CrNiSb in P-62m / PBEsol (remark: another spin order may be lower) / magnetic moment 3.12 μB/formula unit
rock-salt chromium monocarbide / AM05 (remark: other calculations of this phase find no net moment) / total magnetic moment 0.52 μB/formula unit